Calculated properties

At the r²SCAN level, Ni₃Zn₃Ga [R-3m] shows a closest Ni–Ga contact distance of 2.44 angstrom and a closest Ni–Zn contact distance of 2.44 angstrom.
According to r²SCAN, inverse Heusler Fe₂CoAl has a volume-normalized absorption cross section of a small nanosphere in water (400–700 nm) of 15 μm²/μm³ and a volume-normalized absorption cross section of a small nanosphere in water (700–1350 nm) of 6.3 μm²/μm³.
According to r2SCAN+rVV10, CdBe₄Te₅ [I-4m2] (at 600 K) has a frequency at 50% cumulative lattice thermal conductivity for 100 nm grains of 79 cm-1 and a frequency at 90% cumulative lattice thermal conductivity for 100 nm grains of 122 cm-1.
According to HSE06, ZnBe₃Te₄ [P-43m] has a calculated smallest valence-to-conduction band separation at the same k-point of 2.70 eV.